DFT results

According to r²SCAN+rVV10, the yttrium indium selenide YInSe2 (R3m) has a spontaneous polarization of 3.9 μC/cm2, an upper bound on the polarization switching barrier of 36.0 meV per atom, an upper bound on the polar well depth of -20.3 meV per atom and an energy of the nonpolar reference structure relative to the polar phase of -20.3 meV per atom.
At the DFT (r2SCAN) level, La4O4S3 (Amm2) shows a spontaneous polarization of 6.2 μC/cm2, an upper bound on the polarization switching barrier of 25.9 meV per atom, an upper bound on the polar well depth of 25.9 meV per atom, an upper bound on the ideal switching field of 53.4 MV/cm and an energy of the nonpolar reference structure relative to the polar phase of 25.9 meV per atom.